{"compound": "ordered Ga0.5Al0.5Sb", "space_group": "P-4m2, no. 115", "method": "DD-RSH-CAM with spin-orbit coupling", "theoretical band gap [eV]": 0.91}
{"compound": "LaMgZn17", "space_group": "R3m", "method": "r²SCAN", "wavelength (dip in reflectance) [nm]": 720, "reflectance (dip in reflectance) [%]": 71}
{"compound": "B2 TiNi", "space_group": "Pm-3m", "method": "r²SCAN", "plasma frequency [eV]": 5.87, "rms Fermi velocity [×10⁵ m/s]": 3.80, "resistivity times mean free path [×10⁻¹⁶ Ω m²]": 5.57}
{"compound": "CoCrGeO6", "space_group": "P4_2nm, no. 102", "method": "r2SCAN+U", "elastic constant (C11) [GPa]": 314, "elastic constant (C12) [GPa]": 227, "elastic constant (C13) [GPa]": 174, "elastic constant (C33) [GPa]": 525, "elastic constant (C44) [GPa]": 154, "elastic constant (C66) [GPa]": 237}
{"compound": "HgCd2BeTe4", "space_group": "I-42m", "method": "PBEsol, with HSE06's band energies", "acoustic phonons' share of the holes' resistance, to the nearest 5% [%]": 5, "momentum relaxation time of holes [fs]": 34, "hole mobility along c, where the crystal is tetragonal, trigonal or hexagonal [cm²/(V s)]": 110, "hole mobility from full matrix elements, along the best axis [cm²/(V s)]": 110, "size of the Seebeck coefficient with 10¹⁸ holes per cm³, by that model [μV/K]": 430, "holes' density-of-states mass on HSE06's bands [mₑ]": 0.53}
{"compound": "Ti2RhAu", "space_group": "P4/mmm, no. 123", "method": "r²SCAN", "nearest neighbours (Ti–Rh) [Å]": 2.68, "nearest neighbours (Ti–Au) [Å]": 2.87}
{"compound": "Sc8Zr4In", "space_group": "C2/m", "method": "r²SCAN", "nearest neighbours (Sc–Sc) [Å]": 2.80, "nearest neighbours (Sc–Zr) [Å]": 3.04, "nearest neighbours (Sc–In) [Å]": 3.19}
{"compound": "Y8As3PTe3", "space_group": "R-3m, no. 166", "method": "r2SCAN+rVV10", "formation energy [eV/atom]": -1.62}
{"compound": "KIn2PuI6", "space_group": "R3", "method": "r2SCAN+U", "field gradient Vzz (K) [×10²¹ V/m²]": 0.43, "field gradient's asymmetry (K)": 0.20, "quadrupole coupling size (K) [MHz]": 0.630, "highest NQR line (K) [MHz]": 0.317}
{"compound": "Te4O9(0001) covered by CaGa2As2(10-14)", "method": "r2SCAN+rVV10 with HSE06 band edges", "valence offset (film less substrate) [eV]": 3.27, "conduction offset (film less substrate) [eV]": 0.06}
{"compound": "CaHf2Zn9", "space_group": "R-3m, no. 166", "method": "r²SCAN", "electrons per atom (filled shells, Hf 5d)": 3.7, "band centre from the Fermi level (filled shells, Hf 5d) [eV]": -1.78, "electrons per atom (filled shells, Zn 3d)": 10, "band centre from the Fermi level (filled shells, Zn 3d) [eV]": -7.53}
{"compound": "SmOBr", "space_group": "P4/nmm", "method": "r2SCAN+rVV10 and r2SCAN", "strongest infrared line [cm-1]": 368, "strongest infrared line's intensity [km/mol]": 1217, "total infrared intensity [km/mol]": 1685, "highest polar longitudinal frequency [cm-1]": 573}